crystal & space group & theory & volume of the unit cell (Z = 2) [Å³] \\
\hline
Nb2Ti2C3N & I4/mmm & r²SCAN & 170.1 \\